Formula & Symmetry & Method & Result \\
\hline
CaCu$_{4}$P$_{2}$ & P4$_{2}$/mnm & r²SCAN & cell volume V (Z = 2) 198.9 Å³ \\
NbPd$_{2}$ & Immm & r²SCAN & cell volume V 93.48 Å³; number of atoms in the cell 6 \\
Ca$_{3}$As$_{4}$ & Fdd2 & r²SCAN & cell volume V 1389 Å³; number of atoms in the cell 56 \\
Ba2Mg2TeSe3 & Pm & PBEsol+D3(BJ) & cell volume V 215.9 Å³; number of formula units Z 1; volume per atom 26.99 Å³ \\
Ba$_{2}$IrCu & Amm2 & GGA-PBEsol & cell volume V (Z = 2) 225.6 Å³ \\
Ti$_{4}$NbN$_{5}$ & C2/m & r²SCAN & cell volume V 194.8 Å³; number of atoms in the cell 20; volume per atom 9.740 Å³ \\
Ni$_{2}$Ir$_{7}$C & P$\bar{3}$m1 & r²SCAN & cell volume V (10 atoms) 127.2 Å³; volume per atom 12.72 Å³ \\
NpCo$_{2}$Ge$_{2}$ & I4/mmm & LDA & cell volume V (10 atoms) 147.7 Å³; volume per atom 14.77 Å³ \\
Ti$_{5}$Al$_{2}$CN$_{2}$ & R3m & r²SCAN & cell volume V (hexagonal axes, 30 atoms) 377.4 Å³ \\
Ti2FeN & P63/mmc & GGA-PBEsol & cell volume V (8 atoms) 90.34 Å³; volume per atom 11.29 Å³ \\
Cu$_{3}$GaCr$_{8}$Se$_{16}$ & R3m & r²SCAN & cell volume V (hexagonal axes) 1704 Å³; number of atoms in the cell 84; volume per atom 20.29 Å³ \\
TiMo$_{5}$ & Cmmm & SevenNet-l3i5 (machine-learned potential) & cell volume V (Z = 2) 190.7 Å³; volume per atom 15.89 Å³ \\
ZrMo$_{5}$N$_{6}$ & C2/m & AM05 & cell volume V (Z = 2) 245.2 Å³ \\
CaSnF$_{6}$ & Fm$\bar{3}$m & LAK & cell volume V (32 atoms) 603.2 Å³ \\
SrReSbBi & I4/mmm & GGA-PBEsol & cell volume V 414.3 Å³; number of formula units Z 4 \\
CoPtNi$_{2}$Si$_{4}$ & I4mm & r²SCAN & cell volume V 191.9 Å³; number of atoms in the cell 16 \\
HfTaZr & Imma & r²SCAN & cell volume V 257.7 Å³; number of formula units Z 4; volume per atom 21.47 Å³ \\
ordered VSe$_{1.5}$Te$_{0.5}$ & P$\bar{6}$m2 & r2SCAN+rVV10 & cell volume V 263.9 Å³; number of atoms in the cell 12; volume per atom 21.99 Å³ \\
zirconium disulfide & I4/m & PET-OMat-S (machine-learned potential) & cell volume V 655.5 Å³; number of atoms in the cell 24 \\
Y$_{7}$Ni$_{2}$Te$_{2}$ & Imm2 & r²SCAN & cell volume V 587.4 Å³; number of formula units Z 2 \\
Sc$_{3}$SbS$_{3}$ & Cm & r²SCAN & cell volume V 447.6 Å³; number of formula units Z 2; volume per atom 31.97 Å³ \\
Li$_{2}$SnS$_{3}$ & Cc & r2SCAN+rVV10 & cell volume V 523.4 Å³; number of atoms in the cell 24 \\
RbZnScF$_{6}$ & Pmma & r²SCAN & cell volume V 270.9 Å³; number of atoms in the cell 18; volume per atom 15.05 Å³ \\
GaGeSbTe$_{4}$ & I$\bar{4}$m2 & GGA-PBEsol & cell volume V (14 atoms) 398.9 Å³ \\